| Formula | Symmetry | Method | Result |
|---|---|---|---|
| Zn3Ga2Se6 | R3, #146 | DFT-r2SCAN | ω_max 271 cm⁻¹; highest LO phonon frequency at Γ 271 cm⁻¹; first moment of the normalized phonon density of states 156 cm⁻¹; Debye characteristic temperature from the first moment of the phonon spectrum 299 K; widest phononic band gap 15 cm⁻¹; vibrational zero-point energy 29.0 meV/atom |
| Zn2NI | Pnma, #62 | DFT-r2SCAN | ω_max 720 cm⁻¹; highest LO phonon frequency at Γ 720 cm⁻¹; first moment of the normalized phonon density of states 237 cm⁻¹; Debye characteristic temperature from the first moment of the phonon spectrum 454 K; widest phononic band gap 197 cm⁻¹; vibrational zero-point energy 44.0 meV/atom |
| MgPdO3 | R3c, #161 | DFT-r2SCAN | ω_max 654 cm⁻¹; highest LO phonon frequency at Γ 654 cm⁻¹; first moment of the normalized phonon density of states 407 cm⁻¹; Debye characteristic temperature from the first moment of the phonon spectrum 780 K; widest phononic band gap 49 cm⁻¹; vibrational zero-point energy 75.6 meV/atom |
| YCuS2 | P2_12_12_1, #19 | DFT-r2SCAN | ω_max 364 cm⁻¹; first moment of the normalized phonon density of states 180 cm⁻¹; Debye characteristic temperature from the first moment of the phonon spectrum 345 K; widest phononic band gap 0 cm⁻¹; vibrational zero-point energy 33.4 meV/atom; specific heat at constant volume at 298 K 0.428 J g⁻¹ K⁻¹ |
| SnGeSe2 | Pmc2_1, #26 | r2SCAN+rVV10 | ω_max 222 cm⁻¹; first moment of the normalized phonon density of states 119 cm⁻¹; Debye characteristic temperature from the first moment of the phonon spectrum 229 K; widest phononic band gap 19 cm⁻¹; vibrational zero-point energy 22.2 meV/atom; specific heat at constant volume at 298 K 0.276 J g⁻¹ K⁻¹ |
| Li2MnF5 | C2/c, #15 | r2SCAN+U | ω_max 686 cm⁻¹; highest LO phonon frequency at Γ 686 cm⁻¹; first moment of the normalized phonon density of states 306 cm⁻¹; Debye characteristic temperature from the first moment of the phonon spectrum 587 K; widest phononic band gap 32 cm⁻¹; vibrational zero-point energy 56.9 meV/atom |
| Nb(S2)(P2S6) | Cmce, #64 | r2SCAN+rVV10 | ω_max 639 cm⁻¹; first moment of the normalized phonon density of states 283 cm⁻¹; Debye characteristic temperature from the first moment of the phonon spectrum 543 K; widest phononic band gap 106 cm⁻¹; vibrational zero-point energy 52.7 meV/atom; specific heat at constant volume at 298 K 0.555 J g⁻¹ K⁻¹ |
| Zn2Ti3O8 | P4_332, #212 | DFT-r2SCAN | ω_max 792 cm⁻¹; highest LO phonon frequency at Γ 790 cm⁻¹; first moment of the normalized phonon density of states 379 cm⁻¹; Debye characteristic temperature from the first moment of the phonon spectrum 727 K; widest phononic band gap 29 cm⁻¹; vibrational zero-point energy 70.5 meV/atom |